DFT results

Cu7Al (space group Fm-3m) | r2SCAN | electrical resistivity of a square nanowire 8 nm wide at 300 K (r2SCAN, with any SOC correction) 13.3 micro-ohm cm | electron transport relaxation time τ_tr at 300 K (Drude model, r2SCAN, incl. any SOC correction) 22.3 fs | ρ_ph(77 K) from Ziman's formula (r2SCAN, with any SOC correction) 0.52 micro-ohm cm | bare plasma frequency from the r2SCAN functional, after any correction for spin-orbit effects 7.89 eV | temperature coefficient of the phonon-limited resistivity at 300 K 0.367 % per K | r2SCAN electrical resistivity anisotropy ratio (max/min, including any SOC correction) 1.00
Ti2AlC MAX phase, spin-orbit: if heavy | r2SCAN | electrical resistivity of a square nanowire 8 nm wide at 300 K (r2SCAN, with any SOC correction) 16.9 micro-ohm cm